DFT (PBEsol) gives tetragonal Pd2NiIn3 (P4/mmm, No. 123) a unit cell volume of 98.30 Å³ and a number of atoms in the cell of 6. PET-OMat-S (machine-learned potential) gives SrZnSi (P63/mmc) a cell volume of 145.5 Å³ and a number of formula units Z of 2. PET-OMAD-S (machine-learned potential) gives hexagonal AuAg (P-6m2, No. 187) a cell volume (2 atoms) of 33.53 Å³. DFT (PBEsol) predicts that tetragonal CdHgSe2 (P-4m2, No. 115) has a unit-cell volume of 114.5 Å³ and a number of formula units Z of 1. r2SCAN meta-GGA predicts that BiAlTeO6 (P312) has a unit cell volume (9 atoms) of 112.0 Å³. r2SCAN meta-GGA gives CuFeSe2 (R3m) a conventional cell volume (hexagonal axes, Z = 3) of 254.6 Å³ and a volume per atom of 21.22 Å³. r2SCAN+rVV10 gives Sn3Si5C6Ge2 (P3m1) a unit cell volume of 238.9 Å³, a number of atoms in the cell of 16 and a volume per atom of 14.93 Å³. DFT (PBEsol) predicts that cubic Zr3Cu (Pm-3m, No. 221) has a volume of the unit cell (4 atoms) of 76.52 Å³.